Hf₂LaKO₆ in P4/mmm by LDA => volume of the conventional unit cell (10 atoms) 132.7 Å³
Ir₄P₄Se₃S in R3 by PET-OMat-S (machine-learned potential) => volume of the conventional unit cell (hexagonal axes) 590.2 Å³, number of atoms in the cell 36, volume per atom 16.40 Å³
KWO₃(OH)·H₂O in P2₁ by r2SCAN+rVV10 => unit-cell volume (Z = 2) 216.6 Å³
Be₃Cd₄S₆Se in R3m by r²SCAN => unit cell volume (hexagonal axes, Z = 3) 878.3 Å³
Al₅Ga₃As₄Sb₄ in R3m by PBEsol => volume of the conventional unit cell (hexagonal axes) 1240 Å³, number of formula units Z 3, volume per atom 25.84 Å³
Tb2Al3C3H2 in P63/mmc by r²SCAN => unit cell volume (Z = 2) 244.4 Å³
CsScSSe in R3m by LDA => unit-cell volume (hexagonal axes, 12 atoms) 306.5 Å³
Ca2Nd2FeNb3O14 in P2/c by r²SCAN => cell volume V (44 atoms) 567.2 Å³
Cu₃Bi₂YO₆ in C2/m by SevenNet-0+D3(BJ) (machine-learned potential) => unit cell volume 397.6 Å³, number of atoms in the cell 24, volume per atom 16.57 Å³
MoTiS4 in P-3m1 by PBE+D3(BJ) => unit cell volume (12 atoms) 212.8 Å³
Sn₄Co₄La₃ in C2/m by r²SCAN => cell volume (22 atoms) 523.4 Å³, volume per atom 23.79 Å³
RuMn₂Ti₃ in P4/mmm by PBEsol => unit cell volume 79.38 Å³, number of formula units Z 1
Mg6AuGa2 in P-62c by r²SCAN => cell volume V (18 atoms) 351.5 Å³
YZnP in P-6m2 by PBEsol => unit-cell volume 53.37 Å³, number of atoms in the cell 3
Rh₄Mg₄Ca₅ in I4/m by r²SCAN => cell volume V 576.7 Å³, number of atoms in the cell 26
B1 indium mononitride by PBE => unit cell volume 106.7 Å³, number of formula units Z 4
BiYRbH in R3m by r²SCAN => unit cell volume (hexagonal axes) 451.2 Å³, number of atoms in the cell 12
NbIrCo2 in P4/mmm by HSEsol => cell volume V (Z = 1) 49.55 Å³, volume per atom 12.39 Å³
AlNaP₈ in C2 by r2SCAN+rVV10 => cell volume V 384.4 Å³, number of atoms in the cell 20, volume per atom 19.22 Å³
Pt₂CrV in Cmmm by r²SCAN => volume of the conventional unit cell 114.6 Å³, number of formula units Z 2, volume per atom 14.33 Å³
rock-salt CoO in Fm-3m by PBEsol (remark: not the ground state) => cell volume 71.88 Å³, number of formula units Z 4
Li2CdZnP2 in R3m by r²SCAN => unit-cell volume (hexagonal axes, 18 atoms) 309.1 Å³
AlTaHfC in P6̄m2 by r²SCAN => cell volume V (Z = 2) 122.0 Å³
2H-barium nickel trioxide by r²SCAN => unit cell volume (Z = 2) 132.1 Å³